| formula | space group | theory | remark | result |
|---|---|---|---|---|
| Mg2Ta5C6 | R-3m | r2SCAN meta-GGA | - | total spin moment 0.00 μB/formula unit |
| KGdO2 | R-3m | r2SCAN+rVV10 | - | total spin moment per formula unit 0.00 μB |
| CeRu3Si2 | P6/mmm | r2SCAN meta-GGA | the magnetic order is undecided | magnetic moment 0.46 μB/formula unit |
| Mn4RhAu3 | I4/mmm | GGA-PBEsol | not the ground state | magnetic moment 16.53 μB per formula unit |
| InAl3O6 | Pbca | r2SCAN meta-GGA | - | M_tot per f.u. 0.00 μB |
| KSi(CN2)N | Pca2_1 | r2SCAN meta-GGA | - | magnetic moment 0.00 μB per formula unit |
| AgNiMo2O8 | C2/c | PBE+U | - | net magnetic moment 0.00 μB/formula unit |
| spinel HgAl2S4 | - | r2SCAN+rVV10 | - | net moment 0.00 μB/formula unit |
| KTl2VF6 | P-1 | PBE+U | another spin order may be lower | total spin moment per formula unit 2.0 μB |
| Tm2O3 | C2/m | r2SCAN meta-GGA | 4f moments left out | total magnetic moment 0.00 μB/formula unit |
| Rb2PtF6 | P-3m1 | r2SCAN meta-GGA | - | net moment 0.00 μB/formula unit |
| RhSbO4 | I4_1md | r2SCAN+U | - | magnetic moment per formula unit 0.00 μB |
| Mn5Sc3Ti4O16 | P2/m | r2SCAN meta-GGA | the magnetic order is undecided | magnetic moment 2.00 μB per formula unit |
| Li3AlN2 | Pn-3m | r2SCAN meta-GGA | - | magnetic moment 0.00 μB per formula unit |
| Mn2CrI7 | C2 | r2SCAN+U | - | net moment per formula unit 13.0 μB |
| Tl2LaNpS4 | P2/m | r2SCAN+rVV10 | - | total spin moment 0.00 μB/formula unit |